Calculated properties

| Compound | Space group | Case | Functional | HSE06 mean hole effective mass m_h* [m₀] |
|---|---|---|---|---|
| Tl5Cd8Te5F11 | P-4m2, No. 115 | carriers: holes | HSE06 with spin-orbit coupling where it matters, averaged at 300 K, over all directions | 1.04 |